Calculated properties

According to PBEsol+DMFT, CuVO$_{3}$ (Im$\bar{3}$) has an electronic heat capacity coefficient of 26.725 mJ/(mol K²).